Simulation summary

Al5 Cu1 S2 Se6 (space group R3m) by DFT-PBEsol -> conventional cell volume (hexagonal axes, Z = 3) 832.5 Å³, volume per atom 19.82 Å³